According to vdW-DF-cx, NaAsS<sub>2</sub> in P2<sub>1</sub>/c, #14 has a unit cell volume (16 atoms) of 365.4 Å³ and a volume per atom of 22.84 Å³. According to r2SCAN, HfZr2N3 in Immm has a unit cell volume of 142.9 Å³ and a number of formula units Z of 2. At the r2SCAN+rVV10 level, CaYAlO<sub>4</sub> in I4mm, #107 shows a unit cell volume (14 atoms) of 155.1 Å³. According to LDA, 2H-WSSe in P6<sub>3</sub>mc, #186 has a unit cell volume (6 atoms) of 109.5 Å³ and a volume per atom of 18.25 Å³. According to PBEsol+D3(BJ), Ga<sub>4</sub>N<sub>3</sub>P in P-6m2, #187 (remark: doubtful: it relaxed to a cell whose proportions differ from the given one's by over 8%) has a unit cell volume of 134.6 Å³, a number of atoms in the cell of 8 and a volume per atom of 16.83 Å³. According to Stillinger-Weber (force field), Cd<sub>5</sub>ZnS<sub>2</sub>Te<sub>4</sub> in P3m1, #156 has a unit cell volume of 357.6 Å³ and a number of formula units Z of 1. According to LDA, Cr3Si-type Nb<sub>3</sub>Rh has a unit cell volume (Z = 2) of 130.0 Å³ and a volume per atom of 16.25 Å³. At the GAM level, InGaSbN in P4/nmm, #129 shows a unit cell volume (Z = 2) of 186.0 Å³. According to PBE+D3, Bi<sub>2</sub>Sb<sub>2</sub>S<sub>3</sub>Se<sub>3</sub> in P1, #1 has a unit cell volume of 267.3 Å³ and a number of formula units Z of 1. At the r2SCAN+rVV10 level, Mg4ZnTe5 in I-4 shows a unit cell volume of 646.0 Å³ and a number of formula units Z of 2. According to PBEsol, SrCaAg<sub>2</sub> in P4/mmm, #123 has a unit cell volume of 104.9 Å³ and a number of atoms in the cell of 4. According to PBE+U, Co2Sb2O7 in Fd-3m has a unit cell volume (88 atoms) of 1050 Å³ and a volume per atom of 11.93 Å³. At the MACE-MPA-0+D3(BJ) (machine-learned potential) level, SrMg<sub>2</sub>TeO<sub>6</sub> in R-3, #148 shows a unit cell volume (hexagonal axes, 30 atoms) of 381.9 Å³. According to SevenNet-l3i5 (machine-learned potential), Y<sub>2</sub>TaNbO<sub>8</sub> in C2, #5 has a unit cell volume of 305.1 Å³ and a number of formula units Z of 2. At the AM05 level, CaNi2AgZn2 in P-3m1 shows a unit cell volume (Z = 1) of 97.39 Å³. At the PET-OMat-S (machine-learned potential) level, CoPdNi<sub>2</sub>In in P3m1, #156 shows a unit cell volume (5 atoms) of 74.52 Å³ and a volume per atom of 14.90 Å³.